Calculated properties

Li$_2$ZrS$_3$ (P2$_1$/m)
functional: PBE
magnetic moment per formula unit: 0.00 μB

KReCl$_4$F$_2$ (I4/mmm)
functional: PBEsol
remark: another spin order may be lower
total spin moment: 2.0 μB per formula unit

CoHf$_2$Se$_6$ (P$\bar{3}$m1)
functional: r2SCAN+rVV10
remark: the magnetic order is undecided
net moment per formula unit: 0.50 μB

Cu$_2$CoCl$_4$ (I$\bar{4}$2m)
functional: mTASK
remark: other calculations of this phase find no net moment
net moment: 3.00 μB per formula unit

Tl2CaSnTe4 (I-42m)
functional: HSE06
magnetic moment per formula unit: 0.00 μB

PuSbTe (P4/nmm)
functional: PBEsol
remark: other calculations of this phase find no net moment
net moment: 4.90 μB/formula unit

La$_2$CI$_2$ (P2/m)
functional: r2SCAN+rVV10
magnetic moment: 0.00 μB/formula unit

Ru$_3$Ir$_2$Co (C2/m)
functional: PBEsol
net magnetic moment: 0.48 μB per formula unit

La$_2$Re$_7$ (R$\bar{3}$m)
functional: r²SCAN
magnetic moment: 0.00 μB per formula unit

Cs$_2$PbSnBr$_6$ (Fm$\bar{3}$m)
functional: r2SCAN+rVV10
total magnetic moment per formula unit: 0.00 μB

CsLiCdTe$_2$ (I$\bar{4}$m2)
functional: r2SCAN+rVV10
net moment per formula unit: 0.00 μB

EuMnAlIn$_2$ (P4/mmm)
functional: rMS-RPBEl
remark: another spin order may be lower
total spin moment: 8.95 μB/formula unit